Task: estimate the PBE+D3 result for EuPO₄ (P2₁/c).
Answer: Eu spin moment 6.06 μ_B